DFT results

formula & symmetry & method & real part of the dielectric function at 633 nm & Im(ε) at 633 nm \\
\hline
Mg4Au5Ga & P4/mmm & r2SCAN & -29 & 18 \\
IrAu2Zn3 & Cmmm & r2SCAN & -9.5 & 15 \\
Ba2Pd6SnP & R-3m & r2SCAN & 1.4 & 16 \\
YSb2 & Cmce & r2SCAN+rVV10 & 2.5 & 13 \\
Ti2GaSb3 & P-4m2 & r2SCAN & 17 & 24 \\
Sc6Sb3As2Se & C2/m & r2SCAN & 7.3 & 12 \\
La3CuN & P4/mbm & r2SCAN+rVV10 & -4.9 & 12 \\
SrRhPtAl5 & Imm2 & r2SCAN & -8.0 & 12 \\
Y8C3NSe4 & R-3m & r2SCAN & 9.1 & 5.8 \\
BaPt2SbAs & P21/m & r2SCAN & -5.0 & 12 \\
BaRuIn3 & Pm-3m & r2SCAN & 13 & 19 \\
Sc4Mg3In2 & P-3m1 & r2SCAN & -5.6 & 17 \\